Simulation summary

| Formula | Space group | Method | 50 K vibrational entropy [J/(mol K)] | 100 K vibrational entropy [J/(mol K)] | 200 K vibrational entropy [J/(mol K)] | 298 K vibrational entropy [J/(mol K)] | 600 K vibrational entropy [J/(mol K)] | 1000 K vibrational entropy [J/(mol K)] |
|---|---|---|---|---|---|---|---|---|
| half-Heusler LuNiBi | F-43m | DFT-r2SCAN | 15.0 | 45.9 | 90.3 | 118.8 | 170.1 | 208.2 |
| brownmillerite La2Co2O5 | - | r2SCAN+U | 21.6 | 66.6 | 155.7 | 225.9 | 369.0 | 480.6 |